Simulation summary

- NbNi2TeSe in Pnma: r2SCAN+rVV10 energy above the ground-state hull 8 meV atom⁻¹, cohesive energy of the solid 4.87 eV per atom, Fermi-level density of states 0.59 per eV per atom, γ<sub>bare</sub> 6.95 mJ/(mol K²), theoretical density 7.48 g/cm^3, formation energy with SOC -0.510 eV per atom
- Ba3Zn2Bi2Sb2 in C2/m: r2SCAN+rVV10 energy above the ground-state hull 29 meV atom⁻¹, cohesive energy of the solid 3.16 eV per atom, Fermi-level density of states 0.16 per eV per atom, γ<sub>bare</sub> 3.51 mJ/(mol K²), theoretical density 6.54 g/cm^3, formation energy with SOC -0.849 eV per atom
- Eu2Co2GeC in Immm: DFT (r2SCAN) energy above the ground-state hull 62 meV atom⁻¹, cohesive energy of the solid 4.53 eV per atom, Fermi-level density of states 0.74 per eV per atom, γ<sub>bare</sub> 10.44 mJ/(mol K²), theoretical density 7.64 g/cm^3
- IrMoNbZr in F-43m: DFT (r2SCAN) energy above the ground-state hull 62 meV atom⁻¹, cohesive energy of the solid 6.71 eV per atom, Fermi-level density of states 0.32 per eV per atom, γ<sub>bare</sub> 3.04 mJ/(mol K²), theoretical density 11.49 g/cm^3, formation energy with SOC -0.494 eV per atom
- Ca<sub>2</sub>Co<sub>7</sub>CuO<sub>24</sub>Sr<sub>6</sub> in P1: r2SCAN+U energy above the ground-state hull 94 meV atom⁻¹, Fermi-level density of states 0.22 per eV per atom, γ<sub>bare</sub> 20.4 mJ/(mol K²), theoretical density 5.47 g/cm^3
- Ta<sub>14</sub>V in P4<sub>2</sub>/mnm: DFT (r2SCAN) energy above the ground-state hull 7 meV atom⁻¹, cohesive energy of the solid 7.75 eV per atom, Fermi-level density of states 0.74 per eV per atom, γ<sub>bare</sub> 26.1 mJ/(mol K²), theoretical density 15.82 g/cm^3, formation energy with SOC -0.019 eV per atom
- LaMgZn<sub>2</sub> in Fm-3m: DFT (r2SCAN) energy above the ground-state hull 0.0 meV atom⁻¹, cohesive energy of the solid 2.49 eV per atom, Fermi-level density of states 0.39 per eV per atom, γ<sub>bare</sub> 3.64 mJ/(mol K²), theoretical density 5.54 g/cm^3; vs expt.: LaMgZn2 (phase not stated): Sommerfeld coefficient 5.4 mJ/(mol K²) (polycrystal, specific heat)
- Nb<sub>2</sub>Ta<sub>3</sub>W in P2<sub>1</sub>/m: DFT (r2SCAN) energy above the ground-state hull 23 meV atom⁻¹, cohesive energy of the solid 7.47 eV per atom, Fermi-level density of states 1.12 per eV per atom, γ<sub>bare</sub> 15.90 mJ/(mol K²), theoretical density 14.32 g/cm^3, formation energy with SOC -0.017 eV per atom